First-principles data

Q: What does r2SCAN give for AgPdO(PO4) in P-1?
A: The phonon band center is 410 cm-1, the Debye temperature from the first moment of the phonon density of states is 787 K, the largest phonon band gap is 193 cm-1, the zero-point vibrational energy is 76.3 meV per atom and the cv at 298 K is 0.438 kJ/(kg K).

Q: What does r²SCAN with HSE06 band edges give for a titanium vacancy defect in Sr₄Zr₃TiO₁₂ in P-1 (under the most favorable growth conditions for the defect)?
A: The defect formation energy at the valence band maximum (q = +4) is 2.04 eV, the defect formation energy at the valence band maximum (q = +3) is 2.26 eV, the defect formation energy at the valence band maximum (q = +1) is 4.92 eV, the defect formation energy at the valence band maximum (q = 0) is 6.09 eV, the defect formation energy at the valence band maximum (q = -1) is 7.99 eV and the defect formation energy at the valence band maximum (q = -2) is 9.65 eV.

Task: estimate the r²SCAN+U result for Mg30MnFeO32 in Pmmm (at 300 K).
Answer: median mean free path of heat carriers 200 nm, median group speed of heat-conducting phonon modes 6.1 km/s and median phonon scattering time for heat-carrying modes 35 ps

Task: estimate the r²SCAN with spin–orbit coupling result for CB electrons in Cu₂MgGeTe₄ in I-42m (remark: The undoped crystal's own electrons and holes change the coefficient by 10 μV/K or more up to 10¹⁸ per cm³ at 300 K, up to 10¹⁹ at 600 K and up to 10²⁰ at 900 K, and the second set's often at heavier doping and lower temperature too. Those values hang on the gap, and on giving electrons and holes the same relaxation time. r2SCAN usually makes a gap too narrow. HSE06 gives these bands a gap of 0.71 eV).
Answer: S (600 K, doping 1e+18 cm⁻³) -66 uV/K, S (600 K, doping 1e+19 cm⁻³) -239 uV/K, S (600 K, doping 1e+20 cm⁻³) -154 uV/K and S (600 K, doping 1e+21 cm⁻³) -68 uV/K

Task: estimate the r²SCAN+U result for SrAgPuCl6 in P-31c.
Answer: average Ag Bader charge 0.68 e, average Sr Bader charge 1.63 e, average Pu Bader charge 2.05 e and average Cl Bader charge -0.73 e

Task: estimate the PBEsol+DMFT result for Ba₂CuO₂F₂ in I4/mmm.
Answer: largest paramagnetic-state d-shell local moment at long times 0.782 μ_B and maximum instantaneous local moment of a d shell 0.910 μ_B

Q: What does PBEsol give for Na2Te5 in C2/m?
A: The formation energy is -0.4 eV/atom.

Task: estimate the r2SCAN result for CaPtH₆ in R-3m.
Answer: cohesive energy per atom with spin-orbit coupling (SOC) 3.12 eV/atom

Task: estimate the r2SCAN result for wurtzite-derived Zn₃WN₄.
Answer: W-site Vzz 2.69 ×10²¹ V/m² and asymmetry parameter of the electric field gradient at W 0.21

Task: estimate the r2SCAN result for Sc₃Cu₂In₄ in C2/m.
Answer: first-neighbor distance r(Cu–In) 2.58 Å, first-neighbor distance r(Sc–Cu) 3.02 Å and first-neighbor distance r(Sc–In) 3.02 Å

Task: estimate the r²SCAN+rVV10 result for Al2SbAs in P-4m2.
Answer: mean linear CTE at 300 K 4.5 10⁻⁶/K, mean CLTE, 300 K to 1000 K 5.2 10⁻⁶/K, fully quasi-harmonic thermal expansion coefficient at 300 K 4.6 10⁻⁶/K, Grüneisen parameter γ at 300 K 0.62, thermal pressure coefficient at 300 K 0.88 MPa/K and relative volume increase due to zero-point motion 0.41 % of volume

Q: What does r²SCAN shifted to the HSE06 gap give for In₂NpCl₃F₃ in Amm2?
A: The refractive index n along [100] at λ = 589 nm is 2.29, the RI at 589 nm (along b) is 1.89 and the n (E ∥ c, λ = 589 nm) is 2.18.

Q: What does r²SCAN+rVV10 give for AgSe₂ in Pa-3?
A: The magnetization M is 0.0 Bohr magnetons per atom.

Task: estimate the r2SCAN result for Pb₂(C₂O₄)Cl₂ in C2/m.
Answer: electron effective mass for density of states calculations 6.4 m0, conduction-band effective DOS at 300 K 4.1e+20 per cm³, splitting between the lowest and second-lowest conduction bands 1.29 eV, mh* 2.5 m0, mh* (DOS) 6.6 m0 and valence band effective density of states Nv at 300 K 4.2e+20 per cm³

Q: What does PBEsol give for SrVMnP₂ in I-4m2 (remark: doubtful)?
A: The magnetization M is 0.3 Bohr magnetons per atom.

Q: What does r²SCAN+U give for Ra2LaCu2CoO7 in Pmmm?
A: The Cu-site Vzz is -8.94 ×10²¹ V/m², the asymmetry parameter of the electric field gradient at Cu is 0.04, the absolute value of eQV_zz/h at the copper nucleus is 47.6 MHz, the position of the highest-frequency peak in the copper NQR spectrum is 23.8 MHz, the Co-site Vzz is -12.4 ×10²¹ V/m² and the asymmetry parameter of the electric field gradient at Co is 0.44.